Formula & Symmetry & Method & Remark & Result \\
\hline
tetragonal TiCo₂Al & P4/mmm, #123 & LDA & - & net magnetic moment 0.00 μB/formula unit \\
calcite-type FeCO₃ & - & GGA-PBE & - & net moment 0.00 μB/formula unit \\
orthorhombic CoRhIr₄ & Pmmn, #59 & r²SCAN & - & magnetic moment 0.00 μB per formula unit \\
hexagonal GaP & - & HSE & - & total magnetic moment per formula unit 0.00 μB \\
hexagonal OsIrB₂ & P6̄m2, #187 & r²SCAN & - & total spin moment per formula unit 0.00 μB \\
trigonal Gd₁₇Bi₇O₃₆ & P3m1, #156 & r²SCAN & the magnetic order is undecided & total spin moment 7.00 μB/formula unit \\
rhombohedral ThCl₂ & R3̄m, #166 & r²SCAN+rVV10 & - & magnetic moment per formula unit 0.00 μB \\
orthorhombic Fe₃Ni₂ & Immm, #71 & GGA-PBE & - & net magnetic moment 9.10 μB per formula unit \\
monoclinic CeHfO₄ & C2/c, #15 & r²SCAN & - & total magnetic moment per formula unit 0.00 μB \\
monoclinic Ca₆CuPb₂P & P2₁/c, #14 & GGA-PBE & - & total spin moment 0.00 μB per formula unit \\
monoclinic ScVBi₂O₆ & C2/c, #15 & PBE+U & another spin order may be lower & total magnetic moment 2.0 μB/formula unit \\
tetragonal LaNiRhGe₂ & P4/nmm, #129 & GGA-PBE & - & total spin moment per formula unit 0.00 μB \\
tetragonal YCoBi₂ & P4/nmm, #129 & GGA-PBEsol & another spin order may be lower & net magnetic moment per formula unit 0.90 μB \\
Cs2LiLaSb2 & Ibam & r²SCAN & - & magnetic moment 0.00 μB per formula unit \\
tetragonal Ti₅Nb₈ & I4/m, #87 & GGA-PBE & - & total magnetic moment 0.00 μB per formula unit \\
trigonal NbMn₈Ni₃ & P3m1, #156 & r²SCAN & doubtful; another spin order may be lower & net moment 11.34 μB per formula unit \\
cubic NiSn₂ & Fm3̄m, #225 & r²SCAN & - & magnetic moment per formula unit 0.00 μB \\
filled skutterudite LaFe₄As₁₂ & Im3̄, #204 & GGA-PBE & - & magnetic moment per formula unit 0.61 μB \\
tetragonal NaLaCrO₄ & P4/nmm, #129 & PBE+U & another spin order may be lower & magnetic moment per formula unit 2.00 μB \\
hexagonal Y₂MnOs₃ & P6₃/mmc, #194 & r²SCAN & - & net moment 0.00 μB per formula unit \\
monoclinic Fe₇Ga₃ & C2/m, #12 & r²SCAN & - & magnetic moment per formula unit 17.72 μB \\
Fe2PtPd & P4/mmm & GGA-PBEsol & - & magnetic moment 6.50 μB/formula unit \\
orthorhombic Gd₂Mn₃Ru & Ama2, #40 & PBE+U & - & net magnetic moment 0.00 μB/formula unit \\
tetragonal Mg₂CrPt₃ & P4/mmm, #123 & r²SCAN & - & net magnetic moment per formula unit 0.00 μB \\